Simulation summary

| Compound | Symmetry | System | Method | Remark | Result |
|---|---|---|---|---|---|
| Ag<sub>2</sub>SbTeSe<sub>2</sub> | Cmc2<sub>1</sub>, no. 36 | - | r²SCAN+rVV10 | - | crystallographic density D<sub>x</sub> 5.79 g/cm^3 |
| ZrGeO<sub>4</sub> | Cmmm, no. 65 | (001) biaxial strain, ε = -3% | PBEsol | - | calculated smallest valence-to-conduction band gap at the same k-point 1.465 eV |
| Ge<sub>7</sub>Si<sub>25</sub> | P1, no. 1 | - | r²SCAN shifted to the HSE06 gap | - | calculated absorption onset relative to the band gap 1.49 eV; direct-transition absorption onset at α = 10 × 10⁴ cm⁻¹ 3.01 eV; optical absorption coefficient for vertical transitions at a wavelength of 589 nm 0.20 per μm; ideal solar cell efficiency for a 0.5 μm thick absorber with direct absorption only 6.5 % |
| AlInAs<sub>2</sub> (100) [zincblende (110)]/AlGaAs<sub>2</sub> (100) [zincblende (110)] | - | - | r²SCAN+rVV10 | not checked against measurements | valence band offset E<sub>v</sub>(film) − E<sub>v</sub>(substrate) 0.14 eV; conduction band offset E<sub>c</sub>(film) − E<sub>c</sub>(substrate) -0.10 eV |
| Si<sub>3</sub>Ge (112) [diamond structure (110)]/CdZnTe<sub>2</sub> (100) [zincblende (110)] | - | - | r²SCAN+rVV10 with HSE06 band edges | - | valence band offset E<sub>v</sub>(film) − E<sub>v</sub>(substrate) 0.727 eV; conduction band offset E<sub>c</sub>(film) − E<sub>c</sub>(substrate) 0.0226 eV |
| CaMgCu<sub>2</sub> | R-3m, no. 166 | - | r2SCAN | - | width of the photon-energy range with hyperbolic dispersion 0.00 eV; average interband dielectric loss factor ε″ over the 800–2500 nm band 26 |
| ordered Mg<sub>0.2</sub>Zn<sub>0.8</sub>Cu | P4/mmm, no. 123 | - | r2SCAN | - | bulk modulus B 117 GPa |
| Pd<sub>5</sub>Au<sub>2</sub>In | I4/mmm, no. 139 | - | PBEsol with spin–orbit coupling | - | electron-phonon coupling strength 0.14; share of the total EPC constant due to the three lowest-frequency phonon branches 31 %; superconducting critical temperature T<sub>c</sub> 0.00 K; T<sub>c</sub> (anisotropic) 0.00 K; Sommerfeld constant γ including the electron-phonon factor (1 + λ) 11 mJ/(K² mol of formula units); Fermi-level density of states g(E<sub>F</sub>) summed over spin 0.50 per eV per atom |
| Zn<sub>3</sub>InAlO<sub>6</sub> | R3m, no. 160 | - | r2SCAN | signs depend on the cell's orientation | piezoelectric matrix element e<sub>15</sub> (stress-charge form) -0.12 C/m²; piezoelectric matrix element e<sub>22</sub> (stress-charge form) 0.12 C/m²; piezoelectric matrix element e<sub>31</sub> (stress-charge form) -0.09 C/m²; piezoelectric matrix element e<sub>33</sub> (stress-charge form) 0.31 C/m² |
| PdPt<sub>4</sub>S<sub>8</sub> | R-3m, no. 166 | 600 K | r2SCAN | metallic, and in good metals electrons carry most of the heat; the lattice part leaves out scattering by electrons, so may be too high | lattice thermal conductivity κ<sub>L</sub> 1.2 W/(m K); monoisotopic lattice thermal conductivity 1.3 W/(m K); polycrystalline lattice thermal conductivity (100 nm grain size) 1.1 W/(m K); phonon thermal diffusivity 0.61 mm²/s; heat capacity at constant volume (C<sub>v</sub>) 2.05 MJ/(m³ K); anharmonic phonon line width in % of frequency (heat-capacity-weighted average) 7.6 |
| perovskite SrRhO<sub>3</sub> | Pnma, no. 62 | - | r2SCAN | - | cell volume per atom 12.1 A^3/atom |
| Y<sub>2</sub>AgTe | Cmcm, no. 63 | - | r²SCAN+rVV10 | - | C<sub>11</sub> 99.8 GPa; C<sub>12</sub> 31.5 GPa; C<sub>13</sub> 70.7 GPa; C<sub>22</sub> 117 GPa; C<sub>23</sub> 50.3 GPa; C<sub>33</sub> 94.8 GPa |